DFT results

When BaPbHgO2I2 (space group Cm) is calculated with r2SCAN+rVV10, the ΔEf is -1.48 eV atom⁻¹.
We ran HSE on CuNCO (space group Cm) and found that its electron effective mass is 1.38 m_e.
We ran GGA-PBEsol on LaGe2 (space group I4_1/amd) (at the lattice parameters of LaSi2) and found that its ρ0 × λ (∥ c) is 12.88 10⁻¹⁶ Ω m².
When Sc3In3TiS8 (space group R-3m) is calculated with HSE, the calculated direct band gap is 0.32 eV, the calculated Eg^SOC is 0.32 eV and the calculated direct band gap with SOC is 0.32 eV.
We ran r²SCAN on Fe8Co (space group I4/mmm) and found that its magnetic moment per atom is 2.56 Bohr magnetons per atom.
When La3Ga4Ge4 (space group P2/m) is calculated with r²SCAN, the volume-normalized absorption cross section of a small nanosphere in water (400–700 nm) is 11 μm²/μm³ and the volume-normalized absorption cross section of a small nanosphere in water (700–1350 nm) is 4.5 μm²/μm³.
We ran r2SCAN+rVV10 on Sc5Te4 (space group I4/m) and found that its ΔEf is -1.15 eV atom⁻¹.
When Ru3Ni2Al5 (space group P2/m) is calculated with r²SCAN, the λe-ph is 0.099 and the electron MFP at 300 K is 32.46 nm.
We ran r²SCAN on TlBa2YCu2O7 (space group P4/mmm) (remark: has imaginary modes; without LO-TO splitting) and found that its maximum zone-center phonon frequency (no LO-TO splitting) is 593 cm⁻¹.
We ran PET-OMat-S (machine-learned potential) on ZrPtZn (space group P-62m) and found that its V/N is 17.7 Å^3/atom.
When MgInSn2 (space group P4/mmm) is calculated with r²SCAN, the occupation n_5s per In atom is 1.5, the indium 5s band centre (filled states only, Fermi level at zero) is -4.14 eV, the occupation n_5p per In atom is 1.5, the indium 5p band centre (filled states only, Fermi level at zero) is -4.24 eV, the occupation n_5s per Sn atom is 1.7 and the tin 5s band centre (filled states only, Fermi level at zero) is -6.79 eV.
When a (001) film of AgSnMnTe3 (about 9 Å thick (on the ordered crystal's own axes), with Se for the outermost Te) is calculated with HSE, the largest on-site spin moment is 4.355 Bohr magnetons.